First-principles data

crystal  symmetry  theory  result
SrPd2AsGe  I4mm, No. 107  PET-MAD-S 1.6 (machine-learned potential)  conventional cell volume 198.5 Å³; number of atoms in the cell 10
HfZr2NbN4  P4/mmm, No. 123  r2SCAN meta-GGA  conventional cell volume 93.02 Å³; number of atoms in the cell 8
Ba2TeCl2  P-3m1, No. 164  PET-OMat-S (machine-learned potential)  conventional cell volume (5 atoms) 190.9 Å³
Ca2Sc3InO8  Cm, No. 8  PBE0-1/3  conventional cell volume (28 atoms) 334.0 Å³